DFT (r2SCAN) gives Ti3VIn2 [P-3m1] a plasma frequency of 2.09 eV, a rms Fermi velocity of 2.09 ×10⁵ m/s, a resistivity times mean free path of 25.3 ×10⁻¹⁶ Ω m², a lowest plasma frequency of 1.88 eV, a highest plasma frequency of 2.46 eV and a resistivity times mean free path along best axis of 19.0 ×10⁻¹⁶ Ω m².
DFT (r2SCAN) gives trigonal Ta2Zr [P-3m1, No. 164] a magnetic moment of 0.00 μB per atom.
DFT (r2SCAN) predicts that orthorhombic In4Au2YCa [Amm2, No. 38] has a states at Fermi level with spin-orbit coupling of 0.24 per eV per atom.
r²SCAN+rVV10 predicts that Y4SiBr6 [Pbam] has a computed band gap of 0.00 eV.
BEEF-vdW gives InAlPSb [P3m1] a computed band gap of 0.00 eV.
DFT (r2SCAN) gives tetragonal CuRh5 [P4/mmm, No. 123] a colour CIELAB (L*) of 91, a colour CIELAB (a*) of 0.00, a colour CIELAB (b*) of 3 and a colour CIELAB (C*) of 3.
DFT (r2SCAN) predicts that hexagonal Sn2Al3FeY3 [P-62m, No. 189] has a plasma frequency of 0.49 eV, a rms Fermi velocity of 1.41 ×10⁵ m/s, a resistivity times mean free path of 349 ×10⁻¹⁶ Ω m², a lowest plasma frequency of 0.37 eV, a highest plasma frequency of 0.66 eV and a resistivity times mean free path along best axis of 215 ×10⁻¹⁶ Ω m².
hybrid DFT (HSE06) gives monoclinic WCa2S5 [C2, No. 5] a computed smallest direct gap of 1.805 eV.
DFT (r2SCAN) gives AgPb2TeO6 [R3] a resistivity times mean free path along worst axis of 787 ×10⁻¹⁶ Ω m² and a spin polarisation of current of -62 %.
r²SCAN+U gives tetragonal PtCuAgF6 [P42nm, No. 102] an electrons per atom (filled shells, F 2p) of 5.6 and a band centre from the valence band top (filled shells, F 2p) of -5.18 eV.
r²SCAN+U+rVV10 predicts that FeCl3 [P312] (at 600 K) has a frequency below which heat is carried in 100 nm grains (50%) of 51 cm-1 and a frequency below which heat is carried in 100 nm grains (90%) of 126 cm-1.
DFT (r2SCAN) predicts that Ag5Ga4 [I4/mmm] has a states at the Fermi level per eV per atom of its element (Ag 4d) of 0.049, a states at the Fermi level per eV per atom of its element (Ga 4s) of 0.14 and a states at the Fermi level per eV per atom of its element (Ga 4p) of 0.33.
r²SCAN+rVV10 gives trigonal HgK6O2 [P-31m, No. 162] a volume of 35.5 Å³ per atom.
r²SCAN+rVV10 gives CaCl2-type calcium dibromide a shear modulus of 11.7 GPa, a Young's modulus of 30.5 GPa, a Poisson ratio of 0.30, a density of 3.45 g/cm³, a hydrostatic bulk modulus of 25.5 GPa and a universal anisotropy index of 1.4. Experimentally, it has a density of 3.35 g/cm³ (298 K).
DFT (r2SCAN) predicts that orthorhombic ordered Mg1.5Zn0.5Ga [Ibam, No. 72] has a mean interband ε2 from 800 to 2500 nm of 29.
DFT (r2SCAN) predicts that Sr2Au3Sn [Pmm2] has a permittivity at 633 nm (ε1) of -1.1 and a permittivity at 633 nm (ε2) of 11.
DFT (r2SCAN) predicts that the (0 1 0) orthorhombic FeBaN2 surface [Cmce, No. 64] (outermost layer Ba, subsurface 2 N) (remark: The ionisation energy lies outside the usual range, so it may be wrong) has a surface energy of 0.54 J/m².
DFT (r2SCAN) predicts that Ca2ScF7 [P21/c] has a hole mass (at 6° from the normal to the bc plane) of 24 m_e.
r²SCAN+rVV10 predicts that rhombohedral SnSb2Te4 [R-3m, No. 166] has a lowest optical phonon at the zone centre (negative if imaginary) of 33.73 cm⁻¹.
r²SCAN+rVV10 predicts that Pnma NiSi(001) grown on I41/a ZrGeO4(001) (remark: this method failed a lab check: work of separation) has a work of separation of 1.55 J/m².
DFT (r2SCAN) gives tetragonal dipalladium silicide [P4/nmm, No. 129] a colour CIELAB (L*) of 79, a colour CIELAB (a*) of 2, a colour CIELAB (b*) of 9 and a colour CIELAB (C*) of 9.
DFT (r2SCAN) predicts that monoclinic scandium(III) phosphate [P2/c, No. 13] (remark: without LO-TO splitting) has a highest zone-center phonon of 925 cm⁻¹.
DFT (r2SCAN) gives W4Cr3 [R-3m] a formation energy of 0.22 eV per atom.
DFT (r2SCAN) predicts that orthorhombic gadolinium disilicate [Pnma, No. 62] has a mean on site force constant (Gd) of 210 N/m, a mean on site force constant (Si) of 743 N/m and a mean on site force constant (O) of 295 N/m.